Computed values

HSE06 gives Tb3WO6(BO3) (P63) a high-frequency dielectric constant ε∞ of 3.93, a n of 1.98, an optical anisotropy Δn of 0.023, a below-bandgap Fresnel reflectance of 0.108 and an αel of 19.7 Å³ per formula unit.

r2SCAN gives a random alloy of Fe0.5V0.5Pd3 (Pm-3m) a volume of 14 Å³/atom.